First-principles data

- hexagonal Co$_2$AgAl (P$\bar{6}$m2, hexagonal): MACE-MPA-0 (machine-learned potential) cell volume (Z = 1) 53.50 Å³, volume per atom 13.38 Å³
- Mn3Ir2Se8 (C2/m): HSE06 (remark: not the ground state) unit cell volume 587.4 Å³, number of formula units Z 2
- tetragonal AgCuGa$_2$Se$_4$ (I$\bar{4}$, tetragonal): MACE-MPA-0 (machine-learned potential) volume of the conventional unit cell 387.6 Å³, number of atoms in the cell 16, volume per atom 24.22 Å³
- Fe2GeO (Cmmm): PBEsol volume of the unit cell 91.94 Å³, number of atoms in the cell 8
- orthorhombic Ga$_2$TaNb$_3$O$_{12}$ (Cmm2, orthorhombic): r2SCAN cell volume 401.4 Å³, number of atoms in the cell 36, volume per atom 11.15 Å³
- B2 MgGd (Pm-3m): PBEsol unit cell volume 54.01 Å³, number of formula units Z 1, volume per atom 27.01 Å³
- tetragonal Hf$_4$IrAg (P4/mmm, tetragonal): r2SCAN unit-cell volume (6 atoms) 117.8 Å³
- orthorhombic SrTbCuSe$_3$ (Cmcm, orthorhombic): r2SCAN unit cell volume 590.4 Å³, number of formula units Z 4
- trigonal MoPt$_2$Se$_3$Te$_3$ (P3m1, trigonal): r2SCAN+rVV10 unit cell volume (9 atoms) 213.3 Å³
- trigonal CsMnVF$_6$ (P312, trigonal): MACE-MPA-0 (machine-learned potential) volume of the unit cell (9 atoms) 190.3 Å³
- tetragonal Mg$_2$Pt$_9$Ni (P4/mmm, tetragonal): r2SCAN+rVV10 conventional cell volume (Z = 1) 175.9 Å³, volume per atom 14.66 Å³
- Ba4MnCuSi6 (Fmm2): HSE06 (remark: not the ground state) unit cell volume (48 atoms) 1254 Å³
- HgS (R3m): PBE unit-cell volume (hexagonal axes, Z = 9) 472.9 Å³, volume per atom 26.27 Å³
- Sc2AlN3 (I4/mmm): LDA unit cell volume 120.7 Å³, number of formula units Z 2, volume per atom 10.06 Å³
- monoclinic MnPdNi (C2/m, monoclinic): SevenNet-l3i5 (machine-learned potential) (remark: doubtful: it relaxed to a cell whose proportions differ from the given one's by over 8%) volume of the conventional unit cell 155.5 Å³, number of formula units Z 4
- Cr2Nb4O13 (C2/m): r2SCAN+U volume of the unit cell 498.6 Å³, number of atoms in the cell 38